At the r2SCAN meta-GGA level, CaMg12 (space group I4/mmm) shows a G of 24.6 GPa, a Young's modulus E of 60.3 GPa, a Poisson ratio of 0.23, a density of 1.74 g/cm3, a bulk modulus of 36.6 GPa and an elastic anisotropy (universal index) of 0.13.
At the PBE0 level, the Mg–vacancy complex (Mg<sub>In</sub>–Vac<sub>In</sub>) in c-In<sub>2</sub>O<sub>3</sub> (remark: the host may rearrange around Mg_In–v_In(+1); the host may rearrange around v_In(+1)) shows a binding energy of the complex (energy released on pairing) for Mg<sub>In</sub><sup>0</sup> + Vac<sub>In</sub><sup>1+</sup> ⇌ (Mg<sub>In</sub>–Vac<sub>In</sub>)<sup>1+</sup> of 1.13 eV.
At the r2SCAN meta-GGA level, tetragonal CuMnGaS<sub>4</sub> (space group P4<sub>1</sub>22) shows a bulk modulus K of 92 GPa.
At the r2SCAN+rVV10 with HSE06 band edges level, the hexagonal GaN(0001)A/cubic Li<sub>2</sub>O(111) interface shows a valence band lineup (GaN measured from Li<sub>2</sub>O) of 1.70 eV and a conduction band lineup (GaN measured from Li<sub>2</sub>O) of -1.76 eV.
According to r2SCAN+rVV10, rock-salt LaSb (space group Fm-3m) has a vibrational Helmholtz free energy at 50 K of 18 meV/atom, a vibrational Helmholtz free energy at 100 K of 12 meV/atom, a vibrational Helmholtz free energy at 200 K of -16 meV/atom, a vibrational Helmholtz free energy at 298 K of -56 meV/atom, a vibrational Helmholtz free energy at 600 K of -222 meV/atom and a vibrational Helmholtz free energy at 1000 K of -502 meV/atom.
According to r2SCAN+U+rVV10, triclinic Mn(N<sub>2</sub>H<sub>5</sub>)<sub>2</sub>(SO<sub>4</sub>)<sub>2</sub> (space group P-1) has an energy above the hull (EAH) of 91 meV/atom and a density of 2.39 g/cm3.
At the HSE06 hybrid DFT level, rhombohedral CsBiF<sub>6</sub> (space group R-3) shows an ε<sub>inf</sub> of 2.16, a real part of the refractive index of 1.47, a birefringence Δn of 0.014, an electronic zero-frequency reflectivity R(0) of 0.036 and an α<sub>e</sub> of 10.0 Å³ per formula unit.
At the r2SCAN+U level, low-temperature tetragonal (LTT) Nd<sub>2</sub>NiO<sub>4</sub> shows a maximum atomic-sphere spin moment excluding 4f moments of 1.61 Bohr magnetons, a mean spin-splitting energy over the uppermost 1 eV of the occupied bands of 0.007 eV, a splitting between spin-up and spin-down bands averaged over the bottom 1 eV of empty states of 0.011 eV and an energy of the most stable non-altermagnetic spin configuration with respect to the most stable altermagnetic one of 0.0 meV per magnetic atom.